DFT results

CsCuO (Cmcm) by r2SCAN+rVV10 => C_V,m at 50 K 31.5 J/(mol K), C_V,m at 100 K 46.5 J/(mol K), C_V,m at 200 K 59.1 J/(mol K), C_V,m at 298 K 65.7 J/(mol K), C_V,m at 600 K 72.0 J/(mol K), C_V,m at 1000 K 73.8 J/(mol K)
fluorite-type PtGa2 (Fm-3m) by DFT-r2SCAN => C_V,m at 50 K 28.8 J/(mol K), C_V,m at 100 K 54.9 J/(mol K), C_V,m at 200 K 68.7 J/(mol K), C_V,m at 298 K 72.0 J/(mol K), C_V,m at 600 K 74.1 J/(mol K), C_V,m at 1000 K 74.7 J/(mol K)
KNbS2 (P6_3/mmc) by DFT-r2SCAN => C_V,m at 50 K 16.0 J/(mol K), C_V,m at 100 K 46.4 J/(mol K), C_V,m at 200 K 78.4 J/(mol K), C_V,m at 298 K 88.8 J/(mol K), C_V,m at 600 K 96.8 J/(mol K), C_V,m at 1000 K 98.8 J/(mol K)
C6H4CdN4S2 (P2_1/m) by r2SCAN+rVV10 => C_V,m at 50 K 66 J/(mol K), C_V,m at 100 K 122 J/(mol K), C_V,m at 200 K 177 J/(mol K), C_V,m at 298 K 218 J/(mol K), C_V,m at 600 K 303 J/(mol K), C_V,m at 1000 K 355 J/(mol K)
BaSrS2 (R-3m) by r2SCAN+rVV10 => C_V,m at 50 K 33.6 J/(mol K), C_V,m at 100 K 68.8 J/(mol K), C_V,m at 200 K 90.0 J/(mol K), C_V,m at 298 K 95.2 J/(mol K), C_V,m at 600 K 98.4 J/(mol K), C_V,m at 1000 K 99.2 J/(mol K)
NiPd3S4 (P4_2/m) by DFT-r2SCAN => C_V,m at 50 K 36.0 J/(mol K), C_V,m at 100 K 89.6 J/(mol K), C_V,m at 200 K 151.2 J/(mol K), C_V,m at 298 K 174.4 J/(mol K), C_V,m at 600 K 192.8 J/(mol K), C_V,m at 1000 K 196.8 J/(mol K)
calcium disulfate (CaS2O7) (P-1) by DFT-r2SCAN => C_V,m at 50 K 41 J/(mol K), C_V,m at 100 K 77 J/(mol K), C_V,m at 200 K 127 J/(mol K), C_V,m at 298 K 159 J/(mol K), C_V,m at 600 K 211 J/(mol K), C_V,m at 1000 K 233 J/(mol K)
SmAsO4 (I41/amd) by DFT-r2SCAN => C_V,m at 50 K 18.6 J/(mol K), C_V,m at 100 K 51.0 J/(mol K), C_V,m at 200 K 90.0 J/(mol K), C_V,m at 298 K 111.0 J/(mol K), C_V,m at 600 K 136.2 J/(mol K), C_V,m at 1000 K 144.0 J/(mol K)
Mn2Ga2Se5 (P-3m1) by r2SCAN+rVV10 => C_V,m at 50 K 81.0 J/(mol K), C_V,m at 100 K 154.8 J/(mol K), C_V,m at 200 K 201.6 J/(mol K), C_V,m at 298 K 213.3 J/(mol K), C_V,m at 600 K 221.4 J/(mol K), C_V,m at 1000 K 223.2 J/(mol K)
NiHf2S4 (Cm) by DFT-r2SCAN => C_V,m at 50 K 37.1 J/(mol K), C_V,m at 100 K 87.5 J/(mol K), C_V,m at 200 K 139.3 J/(mol K), C_V,m at 298 K 156.8 J/(mol K), C_V,m at 600 K 170.1 J/(mol K), C_V,m at 1000 K 172.9 J/(mol K)
ZnFeP2O7 (P-1) by r2SCAN+U => C_V,m at 50 K 29 J/(mol K), C_V,m at 100 K 77 J/(mol K), C_V,m at 200 K 142 J/(mol K), C_V,m at 298 K 182 J/(mol K), C_V,m at 600 K 238 J/(mol K), C_V,m at 1000 K 260 J/(mol K)
CH6N2 (P21/c) by r2SCAN+rVV10 => C_V,m at 50 K 18.9 J/(mol K), C_V,m at 100 K 38.7 J/(mol K), C_V,m at 200 K 59.4 J/(mol K), C_V,m at 298 K 74.7 J/(mol K), C_V,m at 600 K 121.5 J/(mol K), C_V,m at 1000 K 160.2 J/(mol K)
Sc6NbO12 (R-3) by DFT-r2SCAN => C_V,m at 50 K 44 J/(mol K), C_V,m at 100 K 141 J/(mol K), C_V,m at 200 K 296 J/(mol K), C_V,m at 298 K 372 J/(mol K), C_V,m at 600 K 445 J/(mol K), C_V,m at 1000 K 464 J/(mol K)
BiNiIO6 (P-31c) by DFT-r2SCAN => C_V,m at 50 K 32.4 J/(mol K), C_V,m at 100 K 72.9 J/(mol K), C_V,m at 200 K 136.8 J/(mol K), C_V,m at 298 K 171.9 J/(mol K), C_V,m at 600 K 208.8 J/(mol K), C_V,m at 1000 K 218.7 J/(mol K)
Li7TaO6 (R3) by DFT-r2SCAN => C_V,m at 50 K 18 J/(mol K), C_V,m at 100 K 69 J/(mol K), C_V,m at 200 K 181 J/(mol K), C_V,m at 298 K 249 J/(mol K), C_V,m at 600 K 318 J/(mol K), C_V,m at 1000 K 337 J/(mol K)
Ba2YFeO6 (Fm-3m) by r2SCAN+U => C_V,m at 50 K 38 J/(mol K), C_V,m at 100 K 97 J/(mol K), C_V,m at 200 K 171 J/(mol K), C_V,m at 298 K 205 J/(mol K), C_V,m at 600 K 236 J/(mol K), C_V,m at 1000 K 245 J/(mol K)